Simulation summary

| crystal | theory | remark | result |
|---|---|---|---|
| tetragonal ZnSnAs2(100) covered by rock-salt TbTe(100) | r²SCAN+rVV10 with HSE06 band edges | this method failed a lab check: a barrier's change between two metals on one substrate; 4f levels left out | electron Schottky barrier 0.142 eV; hole Schottky barrier 0.502 eV |
| Pt(111) on fluorite-structured CaF2(110) | r²SCAN+rVV10 with HSE06 band edges | - | electron Schottky barrier 5.73 eV |
| LuSi/α-Ga2O3(0001) | r²SCAN with HSE06 band edges | this method failed its lab check | electron Schottky barrier 0.15 eV; hole Schottky barrier 4.47 eV |
| Ti(0001) on β-YF3-structured YF3(001) | r²SCAN+rVV10 with HSE06 band edges | - | electron Schottky barrier 3.28 eV |